First-principles data

Task: estimate the r2SCAN result for monoclinic KScF4 (space group No. 12).
Answer: 46 component of the elastic stiffness tensor in Voigt notation -1.8 GPa